| formula | space group | theory | result | experiment |
|---|---|---|---|---|
| KSnC2O4F | No. 14 | r2SCAN+rVV10 shifted to the HSE06 gap | principal refractive index at 589 nm (axis close to the bc-plane normal) 1.62; refractive index at 7° from [001] at a wavelength of 589 nm 1.79; n_b(589 nm) 1.99 | - |
| WSnZnO6 | No. 163 | r2SCAN shifted to the HSE06 gap | n(E ⊥ c) at 589 nm 2.32; c-axis refractive index at 589 nm 2.28 | - |
| ordered Ba0.5Sr0.5H2 | No. 123 | r2SCAN shifted to the HSE06 gap | n(E ⊥ c) at 589 nm 1.88; c-axis refractive index at 589 nm 1.89 | - |
| In2Pb3Cl8 | No. 12 | r2SCAN shifted to the HSE06 gap with spin–orbit coupling | n_b(589 nm) 2.20; refractive index at 12° from [001] at a wavelength of 589 nm 2.20; refractive index at 589 nm for light polarized at 12° to a 2.25 | - |
| BiKP2S6 | No. 4 | r2SCAN shifted to the HSE06 gap | refractive index at 589 nm for light polarized at 22° to a 2.59; n_b(589 nm) 2.61; refractive index at 24° from [001] at a wavelength of 589 nm 2.68 | - |
| LiNH3At | No. 4 | r2SCAN shifted to the HSE06 gap with spin–orbit coupling | n_b(589 nm) 1.84; n(589 nm, E ⊥ ab) 1.88; n (E ∥ a, λ = 589 nm) 1.90 | - |
| CsCuPaTe3 | Cmcm | r2SCAN+rVV10 shifted to the HSE06 gap | n (E ∥ a, λ = 589 nm) 2.78; n_b(589 nm) 2.54; c-axis refractive index at 589 nm 2.88 | - |
| C3H15Mo3N3S4 | No. 2 | r2SCAN+rVV10 shifted to the HSE06 gap | refractive index at 8° from [001] at a wavelength of 589 nm 2.39; index of refraction at 589 nm along a principal axis tilted 36° from b 2.43; refractive index at 589 nm for light polarized at 40° to a 2.43 | - |
| CdZnSe2 | I-42d | r2SCAN+rVV10 shifted to the HSE06 gap | n(E ⊥ c) at 589 nm 2.77; c-axis refractive index at 589 nm 2.74 | - |
| C17H12ClNO | No. 2 | r2SCAN+rVV10 shifted to the HSE06 gap | index of refraction at 589 nm along a principal axis tilted 24° from b 1.59; refractive index at 38° from [001] at a wavelength of 589 nm 2.09; refractive index at 589 nm for light polarized at 49° to a 2.19 | - |
| PbNa2TeSe | No. 63 | r2SCAN shifted to the HSE06 gap with spin–orbit coupling | n (E ∥ a, λ = 589 nm) 4.15; n_b(589 nm) 2.88; c-axis refractive index at 589 nm 3.87 | - |
| Ta2Mn2Mg2O9 | No. 165 | r2SCAN+U shifted to the HSE06 gap | n(E ⊥ c) at 589 nm 2.06; c-axis refractive index at 589 nm 2.00 | - |
| V3O4F2 | No. 2 | r2SCAN+U shifted to the HSE06 gap | refractive index at 589 nm for light polarized at 29° to a 2.57; index of refraction at 589 nm along a principal axis tilted 33° from b 3.17; refractive index at 22° from [001] at a wavelength of 589 nm 3.19 | - |
| MoLaF6 | No. 12 | r2SCAN+U shifted to the HSE06 gap | refractive index at 589 nm for light polarized at 27° to a 1.60; n_b(589 nm) 1.62; refractive index at 46° from [001] at a wavelength of 589 nm 1.68 | - |
| MnNa2O2 | No. 15 | r2SCAN+U shifted to the HSE06 gap | principal refractive index at 589 nm (axis close to the bc-plane normal) 1.86; n_b(589 nm) 1.87; refractive index at 8° from [001] at a wavelength of 589 nm 1.87 | - |
| Ag2CaSiS4 | No. 23 | r2SCAN shifted to the HSE06 gap | n (E ∥ a, λ = 589 nm) 2.62; n_b(589 nm) 2.43; c-axis refractive index at 589 nm 2.59 | - |
| CdCe6Si2S14 | No. 143 | r2SCAN shifted to the HSE06 gap | n(E ⊥ c) at 589 nm 2.44; c-axis refractive index at 589 nm 2.47 | - |
| potassium metaniobate (KNbO3) | No. 99 | r2SCAN shifted to the HSE06 gap | n(E ⊥ c) at 589 nm 2.30; c-axis refractive index at 589 nm 2.17 | KNbO3 (Amm2): refractive index = 2.17 (single crystal, along c, n3); KNbO3 (perovskite, Amm2): refractive index = 2.33 (single crystal, at 514 nm, in the basal plane, 298 K) |
| scheelite-type sodium rhenate(VII) | - | r2SCAN shifted to the HSE06 gap | n(E ⊥ c) at 589 nm 1.99; c-axis refractive index at 589 nm 1.98 | - |
| LuHPo | No. 187 | r2SCAN shifted to the HSE06 gap with spin–orbit coupling | n(E ⊥ c) at 589 nm 3.88; c-axis refractive index at 589 nm 4.22 | - |
| GaTaP2O12S | No. 9 | r2SCAN shifted to the HSE06 gap | refractive index at 4° from [001] at a wavelength of 589 nm 1.69; n_b(589 nm) 1.70; principal refractive index at 589 nm (axis close to the bc-plane normal) 1.72 | - |
| (C6H10N2)(ClO4)2 | No. 2 | r2SCAN+rVV10 shifted to the HSE06 gap | refractive index at 35° from [001] at a wavelength of 589 nm 1.58; index of refraction at 589 nm along a principal axis tilted 25° from b 1.76; refractive index at 589 nm for light polarized at 47° to a 1.77 | - |
| Cs2Se4S | No. 2 | r2SCAN+rVV10 shifted to the HSE06 gap | refractive index at 32° from [001] at a wavelength of 589 nm 2.25; refractive index at 589 nm for light polarized at 22° to a 2.32; index of refraction at 589 nm along a principal axis tilted 50° from b 4.00 | - |
| C16H11Cl2CuN3O2 | No. 2 | r2SCAN+rVV10 shifted to the HSE06 gap | refractive index at 33° from [001] at a wavelength of 589 nm 1.59; refractive index at 589 nm for light polarized at 15° to a 1.99; index of refraction at 589 nm along a principal axis tilted 38° from b 2.00 | - |